First-principles data

| formula | space group | functional | result |
|---|---|---|---|
| Nb3Co | Pm-3n | DFT-PBEsol | cell volume V (Z = 2) 126.4 Å³; volume per atom 15.80 Å³ |
| CrB-type NbB | - | DFT-PBEsol | cell volume V 89.77 Å³; number of formula units Z 4; volume per atom 11.22 Å³ |
| Sc2InO | R-3m | MACE-MPA-0 (machine-learned potential) | cell volume V (hexagonal axes) 204.9 Å³; number of formula units Z 3; volume per atom 17.07 Å³ |
| V7(BO3)8 | R-3 | r2SCAN+U | cell volume V (hexagonal axes, Z = 3) 1080 Å³ |
| Au2S3 | Fdd2 | DFT-PBE | cell volume V 862.4 Å³; number of formula units Z 8 |
| MgLa2FeS6 | R-3 | DFT-PBEsol | cell volume V (hexagonal axes, Z = 3) 587.8 Å³; volume per atom 19.59 Å³ |
| HfCrAl6 | P4/mmm | DFT-r2SCAN | cell volume V 127.0 Å³; number of formula units Z 1 |
| ScIn2AuO6 | P-1 | optB88-vdW | cell volume V 124.3 Å³; number of atoms in the cell 10 |
| cubic Si3N4 | - | SevenNet-l3i5+D3(BJ) (machine-learned potential) | cell volume V 464.3 Å³; number of atoms in the cell 56 |
| Tl2BiP2S7 | C2/c | optB86b-vdW | cell volume V (Z = 8) 2441 Å³; volume per atom 25.43 Å³ |
| ZrCoP | Pnma | DFT-r2SCAN | cell volume V 165.5 Å³; number of atoms in the cell 12 |
| MnNpF6 | I4/m | r2SCAN+U | cell volume V (Z = 2) 307.0 Å³; volume per atom 19.19 Å³ |
| Zn2Pb3S3Se2 | R-3m | DFT-HSE06 | cell volume V (hexagonal axes, 30 atoms) 696.6 Å³ |
| LiCaBS3 | P-62c | r2SCAN+rVV10 | cell volume V 259.7 Å³; number of formula units Z 2 |
| InGaAl2Sb4 | R3m | DFT-PBEsol | cell volume V (hexagonal axes) 727.6 Å³; number of atoms in the cell 24; volume per atom 30.32 Å³ |
| Ga2PAs | P-4m2 | PET-OMat-S (machine-learned potential) | cell volume V 178.3 Å³; number of formula units Z 2 |